compound	space group	system	method	remark	result
KNaLiPS4	I-4	-	r2SCAN	-	elastic constant C16 -1.8 GPa
Pd-Cu-Au compound Pd2Cu2Au	C2/m, No. 12	-	r2SCAN	metallic, and in good metals electrons carry most of the heat	bulk-to-shear modulus ratio 4.09; longitudinal wave velocity 4.21 km s⁻¹; transverse sound velocity 1.81 km s⁻¹; average sound velocity 2.04 km s⁻¹; Debye temperature 252 K; glass limit of κ_lat 0.74 W m-1 K-1
chalcopyrite CdGeAs2	-	Ni_Ge center, in the growth that favours it most	r2SCAN+rVV10 with HSE06 band edges	-	midgap formation energy 1.62 eV
CuZn2AlSe4 (copper zinc aluminum selenide)	I-42m, No. 121	-	r2SCAN	-	formation energy relative to the convex hull 0.0 meV atom⁻¹; atomization energy per atom 3.37 eV/atom; density 5.03 g/cm^3
B19 MoRh	-	-	r2SCAN	-	formation energy from the elements -0.19 eV/atom
AgInS2(101) on top of CdSnP2(101), coincidence cell 2	-	-	HSE06	this method missed its lab check	valence band discontinuity ΔE_v (positive if higher in AgInS2) -0.49 eV; conduction band discontinuity ΔE_c (positive if higher in AgInS2) -0.24 eV
Y2Zr2O5S2	I4/mmm, No. 139	-	r2SCAN shifted to the HSE06 gap	-	energy at which direct absorption first reaches 1 per micrometre 4.07 eV; calculated onset–gap separation (E_onset − E_gap) 0.68 eV; energy at which direct absorption first reaches 10 per micrometre 4.84 eV; direct contribution to the absorption coefficient at 589 nm 0.00 per μm; ideal PCE at 0.5 μm absorber thickness (direct transitions only) 1.0 %
Ba3Ga2Sn4	C2/m	-	r2SCAN	-	interband part of Im ε(ω) at a photon energy of 3 eV 18; interband part of Im ε(ω) at a photon energy of 5 eV 5.6
MoTeS on Mo0.25W0.75Te2	-	-	r2SCAN+rVV10	unreliable, as it has next to no gap	areal binding energy 18.1 meV/Å^2; van der Waals gap 3.56 Å; interface dipole barrier 0.226 eV
Rh-Pt-Zn-In compound RhPtZnIn	Pmmm, No. 47	-	r2SCAN	-	L* 78; redness (a*) 1; b* coordinate in CIELAB colour space 6; chroma C* 6
Ho3Cu3Sb4 (holmium copper antimonide)	I-43d, No. 220	-	r2SCAN	-	density-of-states mass of conduction electrons 0.41 m_0; effective conduction band density of states (300 K) 6.6e+18 per cm³; energy difference between the first and second conduction bands 0.00 eV; hole effective mass m_p* 0.89 m_0; hole DOS mass m_dh 4.0 m_0; effective valence band density of states (300 K) 2e+20 per cm³
AcAl2CrO6 (actinium aluminum chromium oxide)	C2/c, No. 15	-	r2SCAN with spin–orbit coupling	-	anisotropy constant K 0.048 MJ/m³; E_MCA 0.037 meV per magnetic atom; spin-only saturation magnetization μ₀M_s 0.29 T
TaMoB (tantalum molybdenum boride)	Cmcm, No. 63	-	PET-OMat-S (machine-learned potential)	without LO-TO splitting	highest phonon wavenumber at q = 0 (without LO–TO splitting) 593 cm^-1
C10H6O2	P-1, No. 2	-	HSE06+D3	-	density 1.435 g/cm^3; avg. NN distance r_NN 1.178 Å; lattice parameter along the a axis 5.820 Å; lattice parameter b 7.378 Å; cell parameter along the c axis 8.943 Å; mean bond length between the O site and its 2 nearest neighbours 1.367 Å
tongbaite (Cr3C2)	-	-	BLYP	-	elastic modulus C33 422 GPa; elastic modulus C44 196 GPa; elastic modulus C66 198 GPa
KAlP2S6	Fdd2	-	r2SCAN+rVV10	-	formation energy relative to the convex hull 7 meV atom⁻¹; atomization energy per atom 3.81 eV/atom; density 2.08 g/cm^3